B3LYP predicts that cesium silver indium chloride double perovskite (geometry optimized at the r²SCAN+rVV10 level) has a calculated band gap of 2.6 eV.
HSE gives Fr3Br2Cl (space group P-3m1, trigonal) a calculated band gap of 5.1 eV.
HSE predicts that Sn3Se2Te (space group P-3m1, trigonal) (initialized in the P-3m1 phase) has a calculated band gap of 0.0 eV.
HSEsol+SOC gives LaRu (space group Pm-3m, cubic) (using the YRu cell parameters) a calculated band gap of 0.0 eV.
HSE predicts that TiRh4Zn2Mg (space group P4/mmm) has a calculated band gap of 0.0 eV.
G0W0 with spin-orbit coupling gives MoSCl (space group F-43m, cubic) a calculated band gap of 1.8 eV.
r²SCAN gives RaCu (space group P63/mmc) a calculated band gap of 0.0 eV.
r²SCAN gives Ba4Ir2O9 (space group P321, trigonal) a calculated band gap of 0.1 eV.
HSE predicts that Be35Sn(CN2)36 (space group I-42m) has a calculated band gap of 3.8 eV.
r²SCAN gives Au2Ag8InSb (space group C2/m, monoclinic) (external pressure of 10 GPa) a calculated band gap of 0.0 eV.
HSE predicts that Mg6Se5S (space group C2/m) has a calculated band gap of 2.8 eV.
rVV10+SOC predicts that Ga3AlP2Sb2 (space group Cmm2, orthorhombic) (+4.5% [001] uniaxial strain, lateral dimensions fixed) has a calculated band gap of 0.0 eV.